{"formula": "Al7Ag3O12", "sg": "No. 162", "xc": "r2SCAN", "cell volume V (22 atoms) [Å³]": 222.9}
{"formula": "SrLiAs", "sg": "No. 187", "xc": "SCAN", "cell volume V (Z = 1) [Å³]": 72.31}
{"formula": "Zr3Nb2Sn3", "sg": "P63/mcm", "xc": "r2SCAN", "cell volume V (Z = 2) [Å³]": 341.6}
{"formula": "Cs2Na2HfSe3S", "sg": "P1", "xc": "PET-OMAD-S (machine-learned potential)", "cell volume V [Å³]": 332.5, "number of atoms in the cell": 9}